DFT results

Calculations on the dilute limit of Mg doping in ordered Zr0.25Ti0.75N (space group Pm-3m, No. 221) with r²SCAN (remark: it replaces Zr) yield a solution energy referenced to the solute chemical potential at saturation of -0.11 eV and a solute-induced volume change of -5.7 Å³ per solute atom. With r²SCAN, we obtain for a dilute Cu solute in CoFe2Se4 (space group C2/m) (remark: it replaces Co) a solution energy referenced to the solute chemical potential at saturation of 0.51 eV and a solute-induced volume change of 2.1 Å³ per solute atom. Calculations on a dilute Sn solute in rock-salt HfN (space group Fm-3m) with r²SCAN (remark: it replaces Hf) yield a solution energy referenced to the solute chemical potential at saturation of 5.28 eV and a solute-induced volume change of 3.6 Å³ per solute atom. With r²SCAN, we obtain for a dilute Cu solute in TiVN2 (space group P4/mmm) (remark: it replaces V) a solution energy referenced to the solute chemical potential at saturation of 1.59 eV and a solute-induced volume change of -0.1 Å³ per solute atom. With r²SCAN, we obtain for the dilute limit of Mn doping in Co2FeAl (space group Fm-3m, No. 225) (remark: it replaces Fe) a solution energy referenced to the solute chemical potential at saturation of -0.10 eV, a solute-induced volume change of 0.1 Å³ per solute atom and a solute magnetic moment of 3.1 μB. With r²SCAN, we obtain for a dilute Zr solute in MoP (space group P-6m2) (remark: it replaces Mo) a solution energy referenced to the solute chemical potential at saturation of 0.92 eV and a solute-induced volume change of 7.4 Å³ per solute atom. With r²SCAN, we obtain for a dilute Co solute in B2 NiAl (space group Pm-3m) (remark: it replaces Ni) a solution energy referenced to the solute chemical potential at saturation of 0.14 eV, a solute-induced volume change of 0.0 Å³ per solute atom and a solute magnetic moment of 1.1 μB. With r²SCAN, we obtain for a dilute Cu solute in Ti3AlC (space group Pm-3m) (remark: it replaces Al) a solution energy referenced to the solute chemical potential at saturation of 0.24 eV, a solute-induced volume change of -2.3 Å³ per solute atom and a maximum binding energy between the solute and a neighbouring vacancy of -0.21 eV.